VFePd4 (Pmmm)
functional: r2SCAN
intraband plasma frequency: 4.37 eV
Fermi velocity v_F (rms): 3.94 ×10⁵ m/s
ρ·λ: 11.3 ×10⁻¹⁶ Ω m²
lowest Drude plasma frequency: 2.84 eV
largest principal value of ω_p: 5.68 eV
product of resistivity and electron mean free path along the most favourable axis: 7.13 ×10⁻¹⁶ Ω m²

Sr4AuBi2Sb2 (C2/m)
functional: r²SCAN+rVV10
intraband plasma frequency: 1.86 eV
Fermi velocity v_F (rms): 7.27 ×10⁵ m/s
ρ·λ: 107 ×10⁻¹⁶ Ω m²
lowest Drude plasma frequency: 0.32 eV
largest principal value of ω_p: 3.11 eV
product of resistivity and electron mean free path along the most favourable axis: 39.2 ×10⁻¹⁶ Ω m²

TiNbSi (P-62m)
functional: r2SCAN
intraband plasma frequency: 2.15 eV
Fermi velocity v_F (rms): 2.31 ×10⁵ m/s
ρ·λ: 25.6 ×10⁻¹⁶ Ω m²
lowest Drude plasma frequency: 1.95 eV
largest principal value of ω_p: 2.25 eV
product of resistivity and electron mean free path along the most favourable axis: 23.2 ×10⁻¹⁶ Ω m²

Ba4Pt3Au (Pmm2)
functional: r2SCAN
intraband plasma frequency: 3.00 eV
Fermi velocity v_F (rms): 5.91 ×10⁵ m/s
ρ·λ: 34.0 ×10⁻¹⁶ Ω m²
lowest Drude plasma frequency: 2.39 eV
largest principal value of ω_p: 3.45 eV
product of resistivity and electron mean free path along the most favourable axis: 27.6 ×10⁻¹⁶ Ω m²

CsCl-type GdAg (Pm-3m)
functional: r2SCAN
intraband plasma frequency: 4.38 eV
Fermi velocity v_F (rms): 5.61 ×10⁵ m/s
ρ·λ: 15.1 ×10⁻¹⁶ Ω m²

LaZrIr (P4/nmm)
functional: r2SCAN
intraband plasma frequency: 4.47 eV
Fermi velocity v_F (rms): 4.15 ×10⁵ m/s
ρ·λ: 11.0 ×10⁻¹⁶ Ω m²
lowest Drude plasma frequency: 4.29 eV
largest principal value of ω_p: 4.79 eV
product of resistivity and electron mean free path along the most favourable axis: 10.1 ×10⁻¹⁶ Ω m²

SrYAl6 (Pmm2)
functional: r2SCAN
intraband plasma frequency: 3.95 eV
Fermi velocity v_F (rms): 5.65 ×10⁵ m/s
ρ·λ: 19.3 ×10⁻¹⁶ Ω m²
lowest Drude plasma frequency: 3.20 eV
largest principal value of ω_p: 4.40 eV
product of resistivity and electron mean free path along the most favourable axis: 15.9 ×10⁻¹⁶ Ω m²

La2ZnP (Cmcm)
functional: r²SCAN+rVV10
intraband plasma frequency: 2.57 eV
Fermi velocity v_F (rms): 3.01 ×10⁵ m/s
ρ·λ: 24.9 ×10⁻¹⁶ Ω m²
lowest Drude plasma frequency: 1.04 eV
largest principal value of ω_p: 3.12 eV
product of resistivity and electron mean free path along the most favourable axis: 17.8 ×10⁻¹⁶ Ω m²